DFT results

| formula | space group | theory | result |
|---|---|---|---|
| ordered Hf0.25Ti0.75O2 | C222 | SCAN+rVV10 | calculated band gap 2.70 eV |
| C9H19AlN2 | Pmmn | r2SCAN+rVV10 | energy above hull 139 meV/atom; cohesive energy 4.28 eV/atom; density 1.17 g/cm³ |